Calculated properties

B3KO9Sr4 (space group Ama2, no. 40), valence-band holes
functional: HSE06 with spin–orbit coupling
remark: The holes are so heavy that they may hop rather than move in bands, which the calculation assumes
Seebeck coefficient at 900 K (doping 1e+18 per cm³): 775 μV/K
Seebeck coefficient at 900 K (doping 1e+19 per cm³): 577 μV/K
Seebeck coefficient at 900 K (doping 1e+20 per cm³): 378 μV/K
Seebeck coefficient at 900 K (doping 1e+21 per cm³): 175 μV/K

AlInNi2 (space group P4/mmm, no. 123)
functional: HSE
calculated band gap: 0.00 eV

Pd6CuAs (space group I4/mmm)
functional: r²SCAN
unscreened plasma energy of free electrons: 4.39 eV
least unscreened plasma energy over polarisations: 4.22 eV
plasmonic quality −ε1/ε2 at 633 nm: 0.37
sunlight absorbed by an opaque piece: 34 %
daylight through a 10 nm film: 25 %
width of hyperbolic range: 0.00 eV

RbCaVBr6 (space group P312)
functional: r²SCAN+U+rVV10
mean spins with what they induce (V): 2 μB

CGd5Ge3 (10-12) surface (space group P6_3/mcm, no. 193)
functional: r²SCAN
surface energy: 0.94 J/m2

CeN (3 1 1) surface (space group Fm-3m, no. 225)
functional: LDA
work function: 2.61 eV

BiS2Se2Tl2Y (space group P2/m, no. 10)
functional: SevenNet-0 (machine-learned potential)
volume: 28.7 Å³/atom

IrAl7 (space group Fm-3m)
functional: RPA@PBEsol
remark: doubtful: it includes the strain energy of another functional's geometry
energy of formation: -0.21 eV/atom

La4Ni3Sn8 (space group Pmm2, no. 25)
functional: r²SCAN
elastic constant (C44): 45.5 GPa
elastic constant (C55): 40.0 GPa
elastic constant (C66): 46.0 GPa

HgSTeZn (space group R3m, no. 160)
functional: r²SCAN+rVV10
volume: 26.7 Å³/atom

BaCuSi (space group P2_13, no. 198)
functional: r²SCAN+rVV10
net moment: 0.00 μB/atom

amorphous 46Ga2O3–46.7ZnO–7.3SnO2 (mol%)
functional: r²SCAN+rVV10
remark: a learned potential made the glass
harmonic heat capacity (500 K): 0.569 J/(g K)
harmonic heat capacity (600 K): 0.588 J/(g K)

Ag2Se3Si (space group Cc, no. 9)
functional: r²SCAN+rVV10
elastic constant (C46): -3.3 GPa

SrBiS2F (space group P4/nmm), (100) surface, ending in SrBiS2F over SrBiS2F, from the bulk band edges
functional: r²SCAN+rVV10
surface electron affinity: 3.91 eV

KNaNdTaO5 (space group P4/nmm)
functional: HSE
remark: 4f levels left out
calculated least direct gap: 4.97 eV
calculated band gap with spin-orbit coupling: 4.97 eV
calculated least direct gap with spin-orbit coupling: 4.97 eV

eulytite (Bi4O12Si3)
functional: MS2
energy of formation: -2.02 eV/atom

SnV3O8 (space group Cm)
functional: r²SCAN+U and HSE06
remark: signs depend on the cell's orientation
piezoelectric stress coefficient (e11): 0.58 C/m²
piezoelectric stress coefficient (e12): 0.10 C/m²
piezoelectric stress coefficient (e13): -0.11 C/m²
piezoelectric stress coefficient (e15): -0.16 C/m²
piezoelectric stress coefficient (e24): 0.34 C/m²
piezoelectric stress coefficient (e26): 1.33 C/m²

CdPbSe3Sn (space group P3m1, no. 156)
functional: GGA-PBEsol
bulk modulus: 60 GPa

BaBr8Ga2U (space group P2/m, no. 10)
functional: HSE
sizes of the largest moments within atomic spheres (U): 1.94 μB

NaC3H2O3N3·H2O (space group P-1)
functional: r²SCAN+rVV10
energy above hull: 5 meV/atom
cohesive energy: 4.88 eV/atom
density: 1.98 g/cm³

CCaGa2Ru2 (space group P4/mmm, no. 123)
functional: r²SCAN
field gradient Vzz (Ca): -1.25 ×10²¹ V/m²
field gradient's asymmetry (Ca): 0.00
quadrupole coupling size (Ca): 1.23 MHz
highest NQR line (Ca): 0.264 MHz
field gradient Vzz (Ru): -5.73 ×10²¹ V/m²
field gradient's asymmetry (Ru): 0.26

HfN3Ti2 (space group Immm, no. 71)
functional: r²SCAN
daylight through a 10 nm film: 69 %
width of hyperbolic range: 0.00 eV
mean interband ε2 from 800 to 2500 nm: 21

alpha-N4Si3, H_i defect, in the growth limit that most favours this defect
functional: r²SCAN with HSE06 band edges
formation energy with Fermi level at valence band top (charge 0): 3.10 eV
formation energy with Fermi level at valence band top (charge -1): 6.21 eV

AgPdZnZr (space group F-43m, no. 216)
functional: r²SCAN
states at the Fermi level: 0.69 per eV per atom